Calculated properties

* K3Sb (P63/mmc): r2SCAN+rVV10 unit cell volume (Z = 2) 335.9 Å³
* Mg15Os6Sb2H36 (Imm2): DFT (r2SCAN) cell volume V (118 atoms) 1168 Å³, volume per atom 9.900 Å³
* InAlAsSb (Pmm2): DFT (PBE) cell volume V (4 atoms) 118.6 Å³
* V5W4 (P-3m1): DFT (r2SCAN) volume of the conventional unit cell (Z = 1) 129.4 Å³, volume per atom 14.38 Å³
* HgAg6Cl8 (Fm-3m): GFN1-xTB (tight binding) volume of the unit cell (Z = 4) 1376 Å³, volume per atom 22.93 Å³
* LaFe2Ge2 (I4/mmm): DFT (PBE) conventional cell volume 173.9 Å³, number of formula units Z 2
* LiZnP (F-43m): DFT (LDA) cell volume V (Z = 4) 175.6 Å³, volume per atom 14.63 Å³
* LaRh2Si2 (Fmmm): DFT (r2SCAN) unit-cell volume 352.1 Å³, number of formula units Z 4
* Cs2RuBr2Cl4 (I4/mmm): vdW-DF2 conventional cell volume (Z = 2) 589.0 Å³
* GaAsO4 (Cmcm): DFT (r2SCAN) volume of the unit cell 267.6 Å³, number of atoms in the cell 24
* FeLa2BiO6 (R-3): DFT (PBE) cell volume V (hexagonal axes) 453.2 Å³, number of atoms in the cell 30
* cubic CsHgCl3: DFT (PBEsol) (remark: doubtful) volume of the unit cell (Z = 1) 147.0 Å³, volume per atom 29.40 Å³
* Nb2CrMn (Fm-3m): vdW-DF-C09 volume of the unit cell 227.1 Å³, number of formula units Z 4
* Pt2AgCu4 (R3m): DFT (PBEsol) unit cell volume (hexagonal axes, 21 atoms) 280.4 Å³, volume per atom 13.35 Å³
* Sm4Si2O7S3 (I41/amd): hybrid DFT (HSE06) unit cell volume (128 atoms) 1952 Å³
* Sn2SeBr2 (R-3m): r2SCAN+rVV10 conventional cell volume (hexagonal axes) 463.8 Å³, number of formula units Z 3